Task: estimate the HSE06 + spin-orbit coupling result for AgGaO₄Zn₂ [I-42m].
Answer: undoped conductivity over relaxation time (a, 900 K) 0.00074 ×10¹⁸ per Ω m s and undoped conductivity over relaxation time (c, 900 K) 0.00073 ×10¹⁸ per Ω m s

Task: estimate the r2SCAN+U result for CoMgO₈P₂Sr [P-1].
Answer: energy above hull 9 meV/atom and density 3.91 g/cm³

Task: estimate the r2SCAN result for amorphous Ta71Ni18Ti11 (remark: a learned potential made the glass; not converged).
Answer: thermopower at 300 K 3.5 μV/K

Q: What does HSE06 give for AcCuLaO₄ [I4mm]?
A: The calculated band gap is 3.00 eV.